Computed values

Na4SeS [P4/mmm] | LC-ωPBE (remark: doubtful: it includes the strain energy of another functional's geometry) | energy of mixing from Na2Se and Na2S in the Fm-3m structure 4.604 meV/atom